DFT results

Tl2SnClF5 [I4mm] by r2SCAN+rVV10 → mean Bader charge on thallium atoms 0.88 e, mean Bader charge on tin atoms 2.69 e, mean Bader charge on chlorine atoms -0.59 e, mean Bader charge on fluorine atoms -0.77 e
BaPt₂Au [R3̄m] by r²SCAN → mean Bader charge on barium atoms 1.39 e, mean Bader charge on platinum atoms -0.53 e, mean Bader charge on gold atoms -0.33 e
C₆H₁₆Cl₂N₁₂O [Cmc2₁] by r2SCAN+rVV10 → mean Bader charge on carbon atoms 1.75 e, mean Bader charge on hydrogen atoms 0.51 e, mean Bader charge on oxygen atoms -1.23 e, mean Bader charge on nitrogen atoms -1.33 e, mean Bader charge on chlorine atoms -0.77 e
Y₆SnBi₂Te₃ [C2/m] by r2SCAN+rVV10 → mean Bader charge on yttrium atoms 1.68 e, mean Bader charge on tin atoms -2.06 e, mean Bader charge on bismuth atoms -1.77 e, mean Bader charge on tellurium atoms -1.50 e
ZnInSb [Pnma] by r2SCAN+rVV10 → mean Bader charge on zinc atoms 0.22 e, mean Bader charge on indium atoms 0.37 e, mean Bader charge on antimony atoms -0.59 e
Ta3RuAl2C [Fd-3m] by r²SCAN → mean Bader charge on tantalum atoms 1.06 e, mean Bader charge on ruthenium atoms -3.77 e, mean Bader charge on aluminum atoms 1.35 e, mean Bader charge on carbon atoms -2.11 e
Zr₂AgGe₂ [P4/mbm] by r²SCAN → mean Bader charge on zirconium atoms 1.44 e, mean Bader charge on silver atoms -0.57 e, mean Bader charge on germanium atoms -1.15 e
CaAuCd [Pnma] by r²SCAN → mean Bader charge on calcium atoms 1.41 e, mean Bader charge on gold atoms -1.36 e, mean Bader charge on cadmium atoms -0.05 e